Compound	Symmetry	Method	Remark	Result
ZrIr2Pt	P4/mmm	DFT-r2SCAN	-	volume of the conventional unit cell 62.64 Å³; number of formula units Z 1
BaFCl	P4/nmm	PW91	-	unit cell volume (6 atoms) 144.0 Å³
ZnPt2In	Cmcm	HISS	-	cell volume 253.7 Å³; number of formula units Z 4; volume per atom 15.86 Å³
Hf8FeCo2	C2/m	DFT-r2SCAN	-	unit cell volume 413.2 Å³; number of atoms in the cell 22
C4H7I2NS2	Cc	DFT-r2SCAN	-	cell volume 1020 Å³; number of formula units Z 4
Nb3MoO6	R3	PET-OMat-S (machine-learned potential)	-	unit cell volume (hexagonal axes, 30 atoms) 356.1 Å³
As2OSe2	C2/m	rVV10	-	unit cell volume (20 atoms) 439.0 Å³
BaSnGe	Pnma	DFT-r2SCAN	-	volume of the unit cell (24 atoms) 831.6 Å³
Ca4Ru6O19	I23	DFT-r2SCAN	-	volume of the unit cell 746.5 Å³; number of atoms in the cell 58
ordered Ba0.25Ca0.75PAs	Cm	MACE-MPA-0 (machine-learned potential)	-	volume of the conventional unit cell 569.2 Å³; number of atoms in the cell 24
Ba2MgSeO6	Fm-3m	DFT-r2SCAN	-	volume of the unit cell (Z = 4) 504.9 Å³
oxammite (C2H10N2O5)	-	PET-MAD-S 1.6+D3(BJ) (machine-learned potential)	-	unit cell volume (Z = 2) 297.8 Å³
AlNbO4	Pbcn	r2SCAN+rVV10	-	unit cell volume 239.5 Å³; number of atoms in the cell 24
La2Ni3	Cmce	DFT-r2SCAN	-	cell volume 378.4 Å³; number of formula units Z 4; volume per atom 18.92 Å³
CsInW2O8	P-3m1	SevenNet-l3i5 (machine-learned potential)	-	unit cell volume (12 atoms) 264.9 Å³
AgCuGa2S2Te2	C2	DFT-r2SCAN	-	cell volume 387.1 Å³; number of formula units Z 2; volume per atom 24.19 Å³
Cr3Co13	Amm2	DFT-PBEsol	doubtful	volume of the conventional unit cell 329.3 Å³; number of formula units Z 2; volume per atom 10.29 Å³
Sr2Al2Sn3	C2/m	DFT-PBEsol	-	conventional cell volume (14 atoms) 376.0 Å³
ZnBiO2I	I4mm	r2SCAN+D4	-	unit cell volume (10 atoms) 194.5 Å³; volume per atom 19.45 Å³
SiO2	P21/c	DFT-r2SCAN	-	cell volume V 342.1 Å³; number of formula units Z 8
NbAs	I41md	WC	-	unit cell volume 137.8 Å³; number of atoms in the cell 8; volume per atom 17.23 Å³
Zr2V4Al3N3	C2/c	DFT-r2SCAN	-	conventional cell volume (Z = 4) 617.3 Å³; volume per atom 12.86 Å³
BeCN2	Pc	r2SCAN+rVV10	-	volume of the unit cell (8 atoms) 70.64 Å³
SrMgAu2Al2	P-3m1	SevenNet-0 (machine-learned potential)	-	unit-cell volume (6 atoms) 133.3 Å³